Simulation summary

Crystal	Space group	Method	Result
ThNi2H2	P6/mmm	DFT (r2SCAN)	n(H 1s) per atom summed over filled states 1.1; normalized first moment of the occupied H 1s projected density of states about EF -6.26 eV
ScMg2Ge	P4/mmm	DFT (r2SCAN)	n(Sc 3d) per atom summed over filled states 2.2; normalized first moment of the occupied Sc 3d projected density of states about EF -1.80 eV; n(Ge 4s) per atom summed over filled states 1.6; normalized first moment of the occupied Ge 4s projected density of states about EF -8.87 eV; n(Ge 4p) per atom summed over filled states 3.9; normalized first moment of the occupied Ge 4p projected density of states about EF -2.92 eV
Pb2CdCl6	Pnnm	r²SCAN+rVV10	n(Pb 6s) per atom summed over filled states 2.0; occupied Pb 6s band centre relative to the VBM -5.99 eV; n(Pb 6p) per atom summed over filled states 1.2; n(Cd 4d) per atom summed over filled states 10; occupied Cd 4d band centre relative to the VBM -7.15 eV; n(Cl 3p) per atom summed over filled states 5.5
La8As3Se4	C2/m	r²SCAN+rVV10	n(La 5d) per atom summed over filled states 2.0; n(La 4f) per atom summed over filled states 0.2; normalized first moment of the occupied La 4f projected density of states about EF -2.24 eV; n(As 4s) per atom summed over filled states 1.5; normalized first moment of the occupied As 4s projected density of states about EF -10.51 eV; n(As 4p) per atom summed over filled states 3.7
BaPdPtAs2	I4/mmm	DFT (r2SCAN)	n(As 4s) per atom summed over filled states 1.7; normalized first moment of the occupied As 4s projected density of states about EF -11.23 eV; n(As 4p) per atom summed over filled states 3.8; normalized first moment of the occupied As 4p projected density of states about EF -3.61 eV
RbMgScF6	Imma	DFT (r2SCAN)	n(Rb 4p) per atom summed over filled states 6.0; occupied Rb 4p band centre relative to the VBM -7.54 eV; n(Sc 3d) per atom summed over filled states 1.0; occupied Sc 3d band centre relative to the VBM -2.52 eV; n(F 2p) per atom summed over filled states 5.7; occupied F 2p band centre relative to the VBM -1.59 eV
Ba2Ag7Zn	P-4m2	DFT (r2SCAN)	n(Ba 5p) per atom summed over filled states 6.0; normalized first moment of the occupied Ba 5p projected density of states about EF -14.04 eV; n(Ag 4d) per atom summed over filled states 9.9; normalized first moment of the occupied Ag 4d projected density of states about EF -4.82 eV; n(Zn 3d) per atom summed over filled states 10; normalized first moment of the occupied Zn 3d projected density of states about EF -7.52 eV
Ag3Au12Zn	P4/mmm	DFT (r2SCAN)	n(Ag 4d) per atom summed over filled states 9.9; normalized first moment of the occupied Ag 4d projected density of states about EF -4.56 eV; n(Au 5d) per atom summed over filled states 9.8; normalized first moment of the occupied Au 5d projected density of states about EF -4.46 eV; n(Zn 3d) per atom summed over filled states 10; normalized first moment of the occupied Zn 3d projected density of states about EF -7.87 eV
KTlAl2I8	R-3	r²SCAN+rVV10	n(K 3p) per atom summed over filled states 6.0; occupied K 3p band centre relative to the VBM -13.36 eV; n(Tl 6s) per atom summed over filled states 2.0; occupied Tl 6s band centre relative to the VBM -3.81 eV; n(Tl 6p) per atom summed over filled states 0.9; n(Al 3p) per atom summed over filled states 1.8
TiGeF6	Fm-3m	r²SCAN+U	n(F 2p) per atom summed over filled states 5.5; occupied F 2p band centre relative to the VBM -3.80 eV
Cu3Co3Te2O16	P1	r²SCAN+U	n(Cu 3d) per atom summed over filled states 8.9; occupied Cu 3d band centre relative to the VBM -3.85 eV; n(Co 3d) per atom summed over filled states 7.1; occupied Co 3d band centre relative to the VBM -2.52 eV; n(Te 5s) per atom summed over filled states 0.7; occupied Te 5s band centre relative to the VBM -10.31 eV
Cu6TiTaS8	P-4m2	DFT (r2SCAN)	n(Cu 3d) per atom summed over filled states 9.6; normalized first moment of the occupied Cu 3d projected density of states about EF -2.01 eV; n(Ti 3d) per atom summed over filled states 3.0; normalized first moment of the occupied Ti 3d projected density of states about EF -2.42 eV; n(Ta 5d) per atom summed over filled states 4.0; n(S 3p) per atom summed over filled states 4.7